Simulation summary

With r²SCAN, we obtain for SrAuIn₂Ge in I4mm a cell volume of 246.4 Å³ and a number of atoms in the cell of 10.
With r²SCAN, we obtain for LaAgCdP₂ in P3m1 a unit-cell volume of 112.7 Å³, a number of formula units Z of 1 and a volume per atom of 22.53 Å³.
With GGA-PBEsol, we obtain for Y₂Ni₂Te in P6̄m2 a unit-cell volume (5 atoms) of 107.3 Å³.
Calculations on Ce₂YRu₂ in C2/c with r²SCAN yield a unit cell volume of 452.2 Å³ and a number of atoms in the cell of 20.
With HSE06, we obtain for ZnGaBS₄ in I4̄ a unit cell volume (14 atoms) of 253.1 Å³.
With PET-OMat-S (machine-learned potential), we obtain for cubic BaMoO₃ a conventional cell volume (Z = 1) of 70.76 Å³.
With r²SCAN+D4, we obtain for BiMg2VO6 in Pnma a volume of the unit cell of 522.0 Å³ and a number of formula units Z of 4.
With PET-OMAD-S (machine-learned potential), we obtain for TaNbMo₂C₄ in Cm a unit cell volume (16 atoms) of 171.5 Å³.